Computed values

Within r2SCAN+rVV10, Pd2ZrSe3 (space group P21/m) is found to have a ⟨ε_2^inter⟩ (800–2500 nm) of 13.